First-principles data

| Crystal | Symmetry | System | Theory | Result |
|---|---|---|---|---|
| Al$_{5}$PbRa$_{5}$ | P$\bar{6}$m2 | - | r2SCAN | average interband ε₂ between 800 and 2500 nm 21 |
| monoclinic As$_{2}$Te$_{3}$ (001) grown on tetragonal CuGaS$_{2}$ (110) | - | - | r2SCAN+rVV10 with HSE06 band edges | VBO (film relative to the substrate) 0.56 eV; CBO (film relative to the substrate) -0.96 eV |
| AlBCa$_{2}$Pt$_{6}$ | R$\bar{3}$m | - | r2SCAN | resistivity–mean free path product along the worst axis 17.6 ×10⁻¹⁶ Ω m² |
| Fe$_{2}$O$_{9}$PtSr$_{3}$ | P$\bar{3}$m1 | - | r2SCAN+U | Re(ε) at 633 nm 5.0; imaginary dielectric function ε$_{2}$(633 nm) 5.8 |
| ordered TiGe$_{0.5}$Si$_{0.5}$ | P2$_{1}$/m | at 600 K | r2SCAN | median mean free path of heat-carrying phonons 17 nm; thermal-conductivity-weighted median phonon group velocity 3.3 km s⁻¹; median relaxation time τ of the heat carriers 5.0 ps |
| Br$_{8}$GaNpSn$_{2}$ | P2/m | - | r2SCAN+rVV10 | ΔE$_{hull}$ 90 meV per atom; cohesive energy per atom 3.31 eV per atom; density ρ 4.71 g/cc; energy of formation including the spin-orbit interaction -1.058 eV per atom |
| cubic PbS (100) with a cubic Al (100) overlayer | - | - | r2SCAN+rVV10 | shortest nearest-neighbour distance across the interface 2.35 Å; interface dipole (ID) 0.550 eV |
| C$_{2}$FrNiO$_{6}$ | R$\bar{3}$ | - | r2SCAN+U | spin polarization of the current 100 % |